| compound | space group | system | functional | mean direction-averaged surface stress (tensile positive) [N/m] |
|---|---|---|---|---|
| cubic Ta₂Ca₂O₆F(111) surface | Fd3̄m | terminated by 3 O, with CaTa₃ beneath and, on the other side, terminated by 3 O, with F beneath | r²SCAN | 2.8 |